Computed values

Q: What does HSE06 give for HfNb3C2N2 (space group Pmmm) (remark: doubtful: it includes the strain energy of another functional's geometry)?
A: The heat of formation is -1.0 eV per atom.

Q: What does revTPSS give for ZrCu4Si2 (space group P42/mnm)?
A: The heat of formation is -0.4 eV per atom.